HgNpO8S2 (P-3m1, No. 164) | HSE | calculated min. direct gap: 1.62 eV
KLaO12P4 (P21, No. 4) | HSE | calculated min. direct gap: 7.43 eV | bandgap calculated with spin–orbit coupling (SOC): 7.32 eV
CuGaSTe (Cc, No. 9) | r²SCAN | calculated min. direct gap: 0.92 eV | bandgap calculated with spin–orbit coupling (SOC): 0.89 eV
Al2SbAs (I-42d) | HSE06+D3 | calculated min. direct gap: 1.77 eV | bandgap calculated with spin–orbit coupling (SOC): 1.62 eV | crystal density: 4.17 g/cm3 | formation energy with respect to competing phases: 17 meV atom⁻¹